DFT results

DFT-r2SCAN predicts that hexagonal RaTcH$_9$ (P6$_3$/mmc) has a conventional cell volume of 243.3 Å³ and a number of formula units Z of 2.